{"formula": "magnesium methanide", "sg": "Fm3̄m, #225", "xc": "DD-r2SCANH", "offset of the lowest direct gap above the band gap computed with DD-r²SCANH [eV]": 0.89}
{"formula": "NaTaWO6", "sg": "Imma", "xc": "DD-r2SCANH with spin-orbit coupling", "offset of the lowest direct gap above the band gap computed with DD-r²SCANH [eV]": 0.15}
{"formula": "Cu₃Na₃P₂", "sg": "R3̄m, #166", "xc": "DD-r2SCANH with spin-orbit coupling", "offset of the lowest direct gap above the band gap computed with DD-r²SCANH [eV]": 0.24}
{"formula": "cadmium silicon diphosphide chalcopyrite", "xc": "DD-r2SCANH with spin-orbit coupling", "offset of the lowest direct gap above the band gap computed with DD-r²SCANH [eV]": 0.00}
{"formula": "sodium indium double tungstate", "sg": "P2/c, #13", "xc": "DD-r2SCANH with spin-orbit coupling", "offset of the lowest direct gap above the band gap computed with DD-r²SCANH [eV]": 0.03}